Simulation summary

We ran BEEF-vdW on Ga7PAs4Sb2 in R3m, No. 160 and found that its unit cell volume (hexagonal axes, Z = 3) is 1070 Å³.

When InGa3P3As in P3m1 is calculated with GFN1-xTB (tight binding), the unit cell volume is 187.0 Å³, the number of atoms in the cell is 8 and the volume per atom is 23.38 Å³.

When CaMgFeH6 in F-43m is calculated with DFT-PBE, the unit cell volume is 304.2 Å³ and the number of atoms in the cell is 36.

We ran LAK on In3Ga2As5 in I-4m2, No. 119 and found that its unit cell volume is 550.3 Å³ and its number of atoms in the cell is 20.

When platinum monogermanide in P63/mmc, No. 194 is calculated with DFT-r2SCAN, the unit cell volume is 68.56 Å³ and the number of atoms in the cell is 4.

We ran DFT-HSE06 on Hf6Se5S in P-62m and found that its unit cell volume (12 atoms) is 224.4 Å³.

We ran DFT-r2SCAN on Li7PS2 in R-3, No. 148 and found that its unit cell volume (hexagonal axes, Z = 3) is 658.5 Å³ and its volume per atom is 21.95 Å³.

We ran r2SCAN+U on RbV2F6 in Fm-3m and found that its unit cell volume (36 atoms) is 526.3 Å³ and its volume per atom is 14.62 Å³.

When SbInO3 in Pnma is calculated with HSE12, the unit cell volume is 266.0 Å³ and the number of atoms in the cell is 20.

We ran r2SCAN+rVV10 on BaSr3CdZn3Sn19 in R3m, No. 160 and found that its unit cell volume (hexagonal axes) is 2477 Å³, its number of atoms in the cell is 81 and its volume per atom is 30.58 Å³.

We ran SevenNet-l3i5 (machine-learned potential) on Co2Pd3Ni2 in R3m, No. 160 and found that its unit cell volume (hexagonal axes) is 275.1 Å³ and its number of atoms in the cell is 21.

We ran DFT-PBEsol on In3Ga4N2As5 in R3m and found that its unit cell volume (hexagonal axes) is 897.0 Å³, its number of formula units Z is 3 and its volume per atom is 21.36 Å³.

We ran r2SCAN+U on RbGdMnO3 in Cmcm, No. 63 and found that its unit cell volume is 444.2 Å³ and its number of atoms in the cell is 24.

We ran DFT-r2SCAN on Ca3IrGa3 in C2/m and found that its unit cell volume (28 atoms) is 653.2 Å³.

When MgCdS2 in Pc, No. 7 is calculated with DFT-r2SCAN, the unit cell volume is 184.2 Å³, the number of formula units Z is 2 and the volume per atom is 23.03 Å³.

We ran DFT-PBEsol on Mg2Pb2SSe3 in P3m1, No. 156 and found that its unit cell volume is 244.3 Å³ and its number of atoms in the cell is 8.

When Cs2CuCl4 in Pnma is calculated with BEEF-vdW, the unit cell volume (28 atoms) is 1014 Å³.

We ran r2SCANh on Cu2ZnSnS4 in I-42m and found that its unit cell volume (16 atoms) is 317.0 Å³.

When RbK2NaH4 in Cmcm is calculated with DFT-r2SCAN, the unit cell volume (32 atoms) is 721.9 Å³.

We ran DFT-PBE on Ti3MoCN in C2, No. 5 and found that its unit cell volume is 154.6 Å³ and its number of atoms in the cell is 12.

We ran DFT-r2SCAN on Nb2FeC in R-3m, No. 166 and found that its unit cell volume (hexagonal axes) is 168.5 Å³, its number of atoms in the cell is 12 and its volume per atom is 14.04 Å³.

When RhAg2Zn4 in I4/mmm, No. 139 is calculated with OFR2, the unit cell volume is 219.9 Å³ and the number of formula units Z is 2.

When Sc3Se3S in Pm-3m is calculated with r2SCAN+rVV10, the unit cell volume is 150.2 Å³ and the number of formula units Z is 1.

We ran DFT-r2SCAN on Ti6CON in P42nm, No. 102 and found that its unit cell volume is 224.8 Å³ and its number of formula units Z is 2.

We ran DFT-PBEsol on TiP-type zirconium monoarsenide and found that its unit cell volume (Z = 4) is 158.9 Å³.

We ran DFT-r2SCAN on half-Heusler NbCoSb in F-43m, No. 216 and found that its unit cell volume is 210.4 Å³ and its number of formula units Z is 4.

When ScGaCl6 in C2, No. 5 is calculated with rev-vdW-DF2, the unit cell volume is 390.0 Å³ and the number of atoms in the cell is 16.

We ran DFT-PBEsol on LaZnGa in P-6m2 and found that its unit cell volume is 66.89 Å³, its number of atoms in the cell is 3 and its volume per atom is 22.30 Å³.

When Cs2AgBiI5Br in I4mm, No. 107 is calculated with PET-MAD-S 1.6 (machine-learned potential), the unit cell volume (20 atoms) is 858.9 Å³.

When Hf4Ru5Zn in P4/mmm, No. 123 is calculated with vdW-DF3-opt1, the unit cell volume (Z = 1) is 158.9 Å³.

When rock-salt TiN in Fm-3m is calculated with PET-MAD-S 1.6 (machine-learned potential), the unit cell volume is 76.32 Å³, the number of formula units Z is 4 and the volume per atom is 9.540 Å³.

When Cu2Au13 in P-1, No. 2 is calculated with DFT-r2SCAN, the unit cell volume (15 atoms) is 252.4 Å³ and the volume per atom is 16.83 Å³.